* CaCd$_4$As$_3$ in R-3m: r2SCAN E$_{form}$ -0.42 eV per atom
* Ca2ZnN2 in I4/mmm, +0.8% biaxial strain in the (001) plane: PBEsol wavenumber of the lowest-lying optical phonon at the Brillouin zone centre (negative if imaginary) 158.6 cm-1, average κ$_L$ at 300 K 10.00 W/(m·K), κ$_{ph}$(300 K) perpendicular to the c axis 8.421 W/(m·K), lattice contribution to the c-axis thermal conductivity at 300 K 13.16 W/(m·K), average lattice thermal conductivity of the isotopically pure crystal at 300 K 10.61 W/(m·K)
* SrPtAs$_2$ in Cmcm: r2SCAN+rVV10 E$_{form}$ -0.88 eV per atom
* LiNiSn in P63/mmc: PBEsol E$_{form}$ -0.34 eV per atom